First-principles data

hexagonal Mg2Rh2Zn3Pb (P6_3/mmc, hexagonal), spin-unpolarized by r²SCAN -> shear modulus 20 GPa, tensile modulus 56 GPa